Al3AsO6 (P-3) by r²SCAN+D4 => volume of the unit cell 208.0 Å³, number of atoms in the cell 20, volume per atom 10.40 Å³